Calculated properties

When Mn2Ni4InSn (space group P4/mmm) is calculated with r²SCAN, the magnetic moment is 9.23 μB/formula unit. When Cs2Zn3S4 (space group Ccce) is calculated with HSE, the net moment is 0.00 μB/formula unit. When CrMoF7 (space group C2) is calculated with HSE06+D3, the total magnetic moment per formula unit is 0.00 μB. When CuSeO3 (copper selenite) (space group P-1) is calculated with r2SCAN+rVV10, the total magnetic moment is 0.00 μB/formula unit. When Ta2W3Zn (space group P4/nmm) is calculated with r²SCAN (remark: the magnetic order is undecided), the total spin moment is 0.43 μB per formula unit. When MoSbF6 (space group P-3) is calculated with TASK (remark: not the ground state), the total spin moment is 3.00 μB/formula unit. When β-copper(I) iodide (space group P63mc) is calculated with r2SCAN+rVV10, the total magnetic moment per formula unit is 0.00 μB. When Y3ThZn4 (space group Im-3m) is calculated with r²SCAN, the magnetic moment is 0.00 μB/formula unit. When LaBiSb (space group P4/nmm) is calculated with r2SCAN+rVV10, the total magnetic moment is 0.00 μB per formula unit. When CaAgAs (space group P4/nmm) is calculated with r²SCAN, the magnetic moment is 0.00 μB per formula unit. We ran r²SCAN on FeSi31 (space group I-43m) and found that its total magnetic moment per formula unit is 4.00 μB. We ran r²SCAN on La3Au3PbSn2 (space group P63mc) and found that its total spin moment is 0.00 μB/formula unit. We ran r2SCAN+U on rhombohedral lanthanum ferrite (space group R-3c) and found that its magnetic moment is 0.00 μB/formula unit. When TiW3C2N2 (space group P3m1) is calculated with vdW-DF-cx+SOC (remark: another spin order may be lower), the total magnetic moment is 0.50 μB/formula unit. We ran r²SCAN on FeNb4S8 (space group P63/mmc) and found that its M_tot is 0.00 μB per formula unit. We ran r²SCAN on MgMn4Ni4Pt (space group R-3m) and found that its net magnetic moment is 19.37 μB per formula unit.